[HSE06 + spin-orbit coupling] Al2CaTe4 in P4/nbm, hole transport: peak thermoelectric power factor per relaxation time at 300 K = 10 ×10¹⁰ W/(m K² s), peak thermoelectric power factor per relaxation time at 600 K = 21 ×10¹⁰ W/(m K² s), peak thermoelectric power factor per relaxation time at 900 K = 32 ×10¹⁰ W/(m K² s)
[HSE06 + spin-orbit coupling] Sc3YS6 in P2_1/m, hole transport: peak thermoelectric power factor per relaxation time at 300 K = 4.7 ×10¹⁰ W/(m K² s), peak thermoelectric power factor per relaxation time at 600 K = 10 ×10¹⁰ W/(m K² s), peak thermoelectric power factor per relaxation time at 900 K = 15 ×10¹⁰ W/(m K² s)
[HSE06 + spin-orbit coupling] RuSr2H6 in Fm-3m, n-type conduction: peak thermoelectric power factor per relaxation time at 300 K = 11 ×10¹⁰ W/(m K² s), peak thermoelectric power factor per relaxation time at 600 K = 30 ×10¹⁰ W/(m K² s), peak thermoelectric power factor per relaxation time at 900 K = 51 ×10¹⁰ W/(m K² s)
[r²SCAN + spin-orbit coupling] Cd2SeS in P-4m2, holes: peak thermoelectric power factor per relaxation time at 300 K = 10 ×10¹⁰ W/(m K² s), peak thermoelectric power factor per relaxation time at 600 K = 36 ×10¹⁰ W/(m K² s), peak thermoelectric power factor per relaxation time at 900 K = 67 ×10¹⁰ W/(m K² s)
[HSE06 + spin-orbit coupling] MoZrO5 in C2/c, n-type conduction: largest ratio of power factor to scattering time at 300 K with a thermopower of at least 100 μV/K in magnitude = 6.1 ×10¹⁰ W/(m K² s)
[HSE06 + spin-orbit coupling] K2ZrGe2O7 in C2/c, holes: peak thermoelectric power factor per relaxation time at 300 K = 10 ×10¹⁰ W/(m K² s), peak thermoelectric power factor per relaxation time at 600 K = 15 ×10¹⁰ W/(m K² s), peak thermoelectric power factor per relaxation time at 900 K = 17 ×10¹⁰ W/(m K² s)
[HSE06 + spin-orbit coupling] magnesium gallium selenide in I-4, n-type conduction: largest ratio of power factor to scattering time at 600 K with a thermopower of at least 100 μV/K in magnitude = 4.9 ×10¹⁰ W/(m K² s), largest ratio of power factor to scattering time at 900 K with a thermopower of at least 100 μV/K in magnitude = 9.9 ×10¹⁰ W/(m K² s)
[r²SCAN + spin-orbit coupling] Sr5Bi2O2 in P4/mmm, electrons (remark: The undoped crystal's own electrons and holes change the coefficient by 10 μV/K or more up to 10¹⁸ per cm³ at 600 K and up to 10¹⁹ at 900 K, and the second set's often at heavier doping and lower temperature too. Those values hang on the gap, and on giving electrons and holes the same relaxation time. r2SCAN usually makes a gap too narrow. HSE06 gives these bands a gap of 0.63 eV): peak thermoelectric power factor per relaxation time at 300 K = 3.2 ×10¹⁰ W/(m K² s), peak thermoelectric power factor per relaxation time at 600 K = 8.4 ×10¹⁰ W/(m K² s), peak thermoelectric power factor per relaxation time at 900 K = 15 ×10¹⁰ W/(m K² s)